Simulation summary

compound, symmetry, functional, result
cementite-type Pd3P, -, DFT (r2SCAN), Vzz at the P nucleus -1.70 ×10²¹ V/m²; η of the EFG at P 0.29
CsCeF5, Immm, DFT (r2SCAN), Vzz at the Cs nucleus 3.61 ×10²¹ V/m²; η of the EFG at Cs 0.77; magnitude of the Cs quadrupole coupling constant 0.299 MHz; highest nuclear quadrupole resonance frequency of cesium 0.060 MHz; Vzz at the Ce nucleus 16.0 ×10²¹ V/m²; η of the EFG at Ce 0.26
Y4RhAl12, Im-3m, DFT (r2SCAN), Vzz at the Y nucleus 3.39 ×10²¹ V/m²; η of the EFG at Y 0.00; Vzz at the Rh nucleus 0.00 ×10²¹ V/m²
LiTl3Zr2Se6, "C2/m, No. 12", r2SCAN+rVV10, Vzz at the Li nucleus -0.017 ×10²¹ V/m²; η of the EFG at Li 0.37; magnitude of the Li quadrupole coupling constant 0.016 MHz; highest nuclear quadrupole resonance frequency of lithium 0.008 MHz; Vzz at the Zr nucleus -1.01 ×10²¹ V/m²; η of the EFG at Zr 0.23
Cs2RbK3Br6, "C2/m, No. 12", r2SCAN+rVV10, Vzz at the Cs nucleus -3.85 ×10²¹ V/m²; η of the EFG at Cs 0.25; magnitude of the Cs quadrupole coupling constant 0.319 MHz; highest nuclear quadrupole resonance frequency of cesium 0.068 MHz; Vzz at the Rb nucleus -1.65 ×10²¹ V/m²; η of the EFG at Rb 0.48
GaGeSe3, "P-31m, No. 162", r2SCAN+rVV10, Vzz at the Ga nucleus -0.58 ×10²¹ V/m²; η of the EFG at Ga 0.00; magnitude of the Ga quadrupole coupling constant 2.42 MHz; highest nuclear quadrupole resonance frequency of gallium 1.21 MHz; Vzz at the Ge nucleus -7.16 ×10²¹ V/m²; η of the EFG at Ge 0.00
Mg30AlVO32, "P4/mmm, No. 123", r2SCAN+U, Vzz at the Al nucleus 0.11 ×10²¹ V/m²; η of the EFG at Al 0.00; magnitude of the Al quadrupole coupling constant 0.378 MHz; highest nuclear quadrupole resonance frequency of aluminum 0.113 MHz; Vzz at the V nucleus -1.06 ×10²¹ V/m²; η of the EFG at V 0.00
CsNaAg2Po2, "P-3m1, No. 164", r2SCAN+rVV10, Vzz at the Cs nucleus -3.99 ×10²¹ V/m²; η of the EFG at Cs 0.00; magnitude of the Cs quadrupole coupling constant 0.331 MHz; highest nuclear quadrupole resonance frequency of cesium 0.071 MHz; Vzz at the Na nucleus 0.30 ×10²¹ V/m²; η of the EFG at Na 0.00